compound & space group & method & remark & energy of mixing from Cs2PdH2 and Rb2PdH2 in the I4/mmm structure [meV/atom] \\
\hline
CsRbPdH2 & Cmcm & LC-ωPBE & doubtful: it includes the strain energy of another functional's geometry & 5.223 \\